Simulation summary

Crystal  Space group  Theory  Modulus of rigidity (G) [GPa]  Young modulus [GPa]
Os2TaGa  Fm-3m  PBE  125  324